Calculated properties

Ag1 Ca2 Zn3 (Fmmm) by r2SCAN meta-GGA -> absorption of a small sphere in water (400 to 700 nm) 23 μm²/μm³, absorption of a small sphere in water (700 to 1350 nm) 5.4 μm²/μm³